DFT results

1. C10H8F2O2 in P1: r²SCAN+rVV10 shifted to the HSE06 gap long-wavelength index of refraction 1.70, electronic contribution to the dielectric constant 2.89, n(589 nm) 1.73, static electronic birefringence 0.193, birefringence Δn at 589 nm 0.216, Vd 29
2. RbCrUO6 in P2_1/c, #14: r²SCAN+U abs(m_spin) on Cr (SOC) 0.80 Bohr magnetons